{"compound": "CoCrErSi2", "space_group": "P4/nmm", "method": "DFT (PBEsol)", "E_f [eV per atom]": -0.7}
{"compound": "Zn5Pd6Fe (100) surface", "space_group": "C2/m", "system": "slab thickness = 6.5 Å", "method": "optB88-vdW", "magnetic moment per atom [Bohr magnetons per atom]": 0.3}
{"compound": "Hf2YN2 (011) surface", "space_group": "Immm", "method": "r2SCAN meta-GGA", "surface energy γ [J/m2]": 2.0}
{"compound": "amorphous Si0.7Tm0.3O1.85/GaN gate stack", "method": "r2SCAN with hybrid band edges", "remark": "a learned potential made the glass; 4f levels left out", "valence-band offset ΔE_v (barrier for holes) [eV]": 1.577}
{"compound": "OsAl", "space_group": "Pm-3m", "system": "(310) surface", "method": "r2SCAN+rVV10", "surface energy γ [J/m2]": 3.1}
{"compound": "bixbyite In2O3", "space_group": "Ia-3", "system": "defect pair of Zn replacing In and Ti replacing In (Zn_In–Ti_In)", "method": "HSE06 hybrid DFT", "remark": "the host may rearrange around Ti_In–Zn_In(+2)", "charge-state transition level (+/2+) referenced to the VBM [eV]": 0.23, "charge-state transition level (+/2+) under the CBM [eV]": 2.37}
{"compound": "Zn3Au4Hf", "space_group": "P4/mmm", "method": "r2SCAN meta-GGA", "L* (CIELAB colour)": 81, "CIE a*": 0.00, "yellowness (b*)": 3, "CIELAB chroma C*": 3}
{"compound": "Zn2RhSr", "space_group": "Cmcm", "method": "r2SCAN meta-GGA", "real relative permittivity (n² − k²) at 633 nm": -8.0, "imaginary part of the relative permittivity at 633 nm": 16}
{"compound": "Fe7Al", "space_group": "C2/m", "system": "(100) surface", "method": "r2SCAN meta-GGA", "WF [eV]": 3.9}
{"compound": "C6H8N2O2S2", "space_group": "P21/c", "method": "r2SCAN+rVV10 shifted to the HSE06 gap", "refractive index at 589 nm for light polarized at 3° to a": 1.71, "refractive index n for 589 nm light polarised almost normal to the a–b plane": 1.86, "b-axis refractive index at 589 nm": 1.95}
{"compound": "Pt4ScYSi2", "space_group": "Amm2", "method": "r2SCAN meta-GGA", "plasma frequency ω_p [eV]": 3.64, "root-mean-square Fermi velocity [×10⁵ m/s]": 5.76, "ρ_0 × λ [×10⁻¹⁶ Ω m²]": 22.7, "ω_p,min [eV]": 2.73, "maximum plasma frequency [eV]": 4.83, "product of resistivity and electron mean free path along the most favourable axis [×10⁻¹⁶ Ω m²]": 13.4}
{"compound": "hafnon (HfSiO4)", "method": "r2SCAN meta-GGA", "dν/dP of the highest-wavenumber mode [cm-1/GPa]": 5.7, "−∂ln ν/∂ln V for the topmost phonon mode": 1.29, "lowest Grüneisen parameter among modes from 50 cm-1 upward": -5.4, "elastic bulk modulus [GPa]": 235}
{"compound": "MnTl2NaCl6", "space_group": "I4/m", "method": "r2SCAN+U+rVV10", "magnetic Curie temperature [K]": 18, "mean-field critical temperature [K]": 23, "Θ_CW [K]": 23, "spin-wave bandwidth [meV]": 4.5, "spin wave stiffness D [meV Å²]": 25, "exchange constant A [pJ/m]": 0.16}
{"compound": "GaS", "space_group": "R-3m", "system": "600 K", "method": "r2SCAN+rVV10", "median group velocity v_g of the heat carriers in the most thermally resistive direction [km s⁻¹]": 1.6, "τ_median of heat carriers along the axis of smallest κ [ps]": 44}
{"compound": "Tb2SnS5", "space_group": "Pbam", "method": "r2SCAN meta-GGA", "second-order elastic constant C11 [GPa]": 130, "second-order elastic constant C12 [GPa]": 49.5, "second-order elastic constant C13 [GPa]": 46.0, "second-order elastic constant C22 [GPa]": 158, "second-order elastic constant C23 [GPa]": 65.6, "second-order elastic constant C33 [GPa]": 167}
{"compound": "Ru2Co3Ga", "space_group": "Cmmm", "system": "on the lattice of Fe2Co3Ga", "method": "r2SCAN meta-GGA", "calculated VBM–CBM gap [eV]": 0.0}